cubic intermetallic MnCo [Pm-3m] was studied in Meep, on r²SCAN, where its polarization extinction ratio (PER) of the wire grid at 193 nm equals 10.5 dB and its wire grid polarizer transmission (193 nm) equals 27 %. trigonal N2 S1 Sc3 [P-3m1] was studied in Meep, on r²SCAN+rVV10, where its polarization extinction ratio (PER) of the wire grid at 193 nm equals 31.8 dB and its wire grid polarizer transmission (193 nm) equals 26 %.